Calculated properties

| crystal | symmetry | functional | remark | result |
|---|---|---|---|---|
| Cr3C2 | Pnma | PET-OMat (a learned potential that was trained on PBE), at its own relaxed structure and not DFT's | - | unit cell volume (20 atoms) 174.8 Å³ |
| BaAg2SiS2Te2 | C2 | PET-OMat-S (machine-learned potential) | - | unit cell volume 459.6 Å³; number of atoms in the cell 16 |
| BaMg | Fd-3m | DFT-LDA | - | unit cell volume (Z = 8) 523.9 Å³; volume per atom 32.75 Å³ |
| HfV | Pm-3m | MACE-MPA-0 (machine-learned potential) | not the ground state | unit cell volume (2 atoms) 36.29 Å³ |
| CaZn5As4 | P-3m1 | PET-MAD-S 1.6 (machine-learned potential) | - | unit cell volume 195.7 Å³; number of atoms in the cell 10 |
| Sc4LaBi3O12 | P1 | MACE-MPA-0 (machine-learned potential) | - | unit cell volume (Z = 1) 284.0 Å³ |
| ScGa3N3As | P3m1 | HSE | - | unit cell volume (8 atoms) 116.9 Å³ |
| Al2InGa3Sb6 | P31m | PET-OMAD-S (machine-learned potential) | - | unit cell volume 355.9 Å³; number of atoms in the cell 12 |